Simulation summary

monoclinic Al4Ge3O12 (P2/m); r2SCAN; cell volume (Z = 2) 367.8 Å³; volume per atom 9.680 Å³
rhombohedral LaSr4 (R-3m); PBEsol; unit cell volume (hexagonal axes) 699.1 Å³; number of formula units Z 3
trigonal Hf3TiCr8 (P3m1); r2SCAN; unit cell volume 174.6 Å³; number of formula units Z 1
cubic Pt7Cu (Fm-3m); rev-vdW-DF2; cell volume V 479.5 Å³; number of atoms in the cell 32; volume per atom 14.99 Å³
tetragonal RuIr2Co2 (I4/mmm); PBE; conventional cell volume 130.3 Å³; number of atoms in the cell 10
wolframite-type GaTaO4 (P2/c); r2SCAN; unit-cell volume (Z = 2) 127.2 Å³
tetragonal Nb3Pd2 (I4/mmm); r2SCAN-L; unit cell volume (Z = 2) 167.3 Å³
monoclinic SbAs3Se6 (P2_1/m); r2SCAN+D3(BJ); cell volume 509.9 Å³; number of formula units Z 2
V2MoO8 (Cmm2); PBEsol+U; unit cell volume (Z = 2) 284.5 Å³
trigonal TiReS3Se (P3m1); LDA; unit cell volume 106.3 Å³; number of formula units Z 1; volume per atom 17.72 Å³
rhombohedral Bi2O3 (R3); r2SCAN; unit cell volume (hexagonal axes, 180 atoms) 3247 Å³; volume per atom 18.04 Å³
HgBa2CuO4 (P4/mmm); PBE+D3; cell volume V (8 atoms) 151.8 Å³